Computed values

BiNb3Te3 (bismuth niobium telluride) (P63/m) / r²SCAN+rVV10 / C11 93.1 GPa / C12 42.3 GPa / C13 57.8 GPa / C33 117 GPa / C44 59.1 GPa
Y6Se3S2 (R-3m) / r²SCAN+rVV10 / C11 138 GPa / C12 36.4 GPa / C13 65.9 GPa / C33 121 GPa / C44 52.3 GPa / C14 -26.1 GPa